DFT results

r2SCAN gives La3Y2Co2 [#12] a field gradient Vzz (Y) of 6.06 ×10²¹ V/m², a field gradient's asymmetry (Y) of 0.40, a field gradient Vzz (Co) of 3.19 ×10²¹ V/m², a field gradient's asymmetry (Co) of 0.56, a quadrupole coupling size (Co) of 32.4 MHz and a highest NQR line (Co) of 6.71 MHz. r2SCAN+U gives Zn2Ni9O13 [#12] a field gradient Vzz (Zn) of 5.91 ×10²¹ V/m², a field gradient's asymmetry (Zn) of 0.40, a quadrupole coupling size (Zn) of 17.4 MHz and a highest NQR line (Zn) of 5.08 MHz. r2SCAN gives MgIrGa [#24] a field gradient Vzz (Mg) of 1.39 ×10²¹ V/m², a field gradient's asymmetry (Mg) of 0.10, a quadrupole coupling size (Mg) of 6.67 MHz, a highest NQR line (Mg) of 2.00 MHz, a field gradient Vzz (Ga) of 11.3 ×10²¹ V/m² and a field gradient's asymmetry (Ga) of 0.80. r2SCAN gives SrLaGe [#62] a field gradient Vzz (Sr) of -1.41 ×10²¹ V/m², a field gradient's asymmetry (Sr) of 0.65, a quadrupole coupling size (Sr) of 10.4 MHz, a highest NQR line (Sr) of 1.67 MHz, a field gradient Vzz (La) of 9.31 ×10²¹ V/m² and a field gradient's asymmetry (La) of 0.40. r2SCAN predicts that Ca3Ir4Ge13 [#223] has a field gradient Vzz (Ca) of 2.85 ×10²¹ V/m², a field gradient's asymmetry (Ca) of 0.00, a quadrupole coupling size (Ca) of 2.81 MHz and a highest NQR line (Ca) of 0.602 MHz. r2SCAN+rVV10 gives ScZr2Te4 [#12] a field gradient Vzz (Sc) of -3.10 ×10²¹ V/m², a field gradient's asymmetry (Sc) of 0.57, a quadrupole coupling size (Sc) of 16.5 MHz, a highest NQR line (Sc) of 3.41 MHz, a field gradient Vzz (Zr) of -4.35 ×10²¹ V/m² and a field gradient's asymmetry (Zr) of 0.23. r2SCAN gives RuPtAg [#129] a field gradient Vzz (Ru) of -0.69 ×10²¹ V/m², a field gradient's asymmetry (Ru) of 0.00, a field gradient Vzz (Ag) of -0.89 ×10²¹ V/m² and a field gradient's asymmetry (Ag) of 0.00. r2SCAN+rVV10 predicts that La6Ge2PN [#14] has a field gradient Vzz (N) of 0.46 ×10²¹ V/m², a field gradient's asymmetry (N) of 0.43, a quadrupole coupling size (N) of 0.226 MHz and a highest NQR line (N) of 0.194 MHz.